DFT results

DFT-r2SCAN run on (11-20)-oriented CdS3Zn2 surface (R3m, no. 160), 3.9-Å-thick slab finished: surface energy = 0.37 J/m2
DFT-PBEsol run on (100)-oriented CaCu2GeSe4 surface (I-42m, no. 121), 15.2-Å-thick slab finished: surface energy = 0.65 J/m2
DFT-r2SCAN run on (10-10)-oriented Al3Pd2U surface (P6/mmm, no. 191) finished: surface energy = 1.54 J/m2
DFT-r2SCAN run on (001)-oriented Ag5Au2Pd2 surface (P-1, no. 2) finished: surface energy = 1.01 J/m2